DFT results

Formula & Space group & Case & Method & Remark & Result \\
\hline
magnesium beryllium cadmium telluride (Mg₃Be₂CdTe₆) & Cm & - & HISS+SOC & - & computed band gap 2.99 eV \\
thallium indium sulfide (TlIn₅S₆) & P2₁/m & - & r2SCAN+rVV10 shifted to the HSE06 gap & - & refractive index nb at 589 nm 2.92; n (λ = 589 nm, E at 46° to c) 3.00; real part of the refractive index at 589 nm with the electric field 40° off the a axis 3.35 \\
C2H4F7OSb & P21/c & - & r2SCAN+rVV10 & - & convex hull distance ΔE_hull 185 meV/atom; atomization energy per atom 3.97 eV per atom; theoretical density 3.00 g/cm^3; formation energy with SOC -1.524 eV per atom \\
intermetallic Hf₂NbMo₃ & R3̄m & biaxial ε∥ = +2%, (0001) plane & GW (G0W0@PBEsol) & - & N(E) within ~0.2 eV of EF 0.519 states/eV per atom \\
C₁₅H₂₃NO & C2 & - & r2SCAN+rVV10 & - & second-order elastic constant C44 4.7 GPa; second-order elastic constant C55 5.1 GPa; second-order elastic constant C66 4.7 GPa; second-order elastic constant C15 0.0 GPa; second-order elastic constant C25 0.2 GPa; second-order elastic constant C35 -0.7 GPa \\
cubic CoSi₂ (110) deposited on orthorhombic BaTiO₃ (100) & - & - & r2SCAN+rVV10 & this method failed a lab check: work of separation & separation work 1.22 J m-2 \\
CaBiSc2O6 & R3 & - & DFT-HSE06 & - & computed smallest direct band-gap energy Eg,dir 1.36 eV; computed Eg (with SOC) 1.29 eV \\
C₂H₄CuN₈O₂ & P1̄ & (010) surface plane, outermost layer NH, subsurface N & r2SCAN+rVV10 & - & on-site magnetic moment μ of the outermost Cu atoms 0.70 μ_B \\